| Crystal | Space group | Method | Result |
|---|---|---|---|
| SrSc2F8 | C2/m | r2SCAN meta-GGA | electron density of states mass 6.9 m_e; effective density of conduction states at 300 K 4.6e+20 per cm³; distance to the next conduction band 0.10 eV; hole mass 8.1 m_e; hole density of states mass 7.5 m_e; effective density of valence states at 300 K 5.2e+20 per cm³ |
| arsenopyrite-type FeAsSe | - | r2SCAN meta-GGA | electron density of states mass 2.8 m_e; effective density of conduction states at 300 K 1.2e+20 per cm³; distance to the next conduction band 0.49 eV; hole mass 2.7 m_e; hole density of states mass 4.2 m_e; effective density of valence states at 300 K 2.1e+20 per cm³ |
| K2Sc2USe6 | C2/m, monoclinic | r2SCAN+rVV10 | electron density of states mass 11 m_e; effective density of conduction states at 300 K 9.6e+20 per cm³; distance to the next conduction band of its spin 0.15 eV; hole mass 5.2 m_e; hole density of states mass 5.3 m_e; effective density of valence states at 300 K 3e+20 per cm³ |
| K2SrNpS4 | P2/m, monoclinic | r2SCAN+rVV10 | electron density of states mass 8.5 m_e; effective density of conduction states at 300 K 6.2e+20 per cm³; distance to the next conduction band of its spin 0.00 eV; distance to the conduction bottom of the other spin 0.94 eV; hole mass 2.3 m_e; hole density of states mass 2.5 m_e |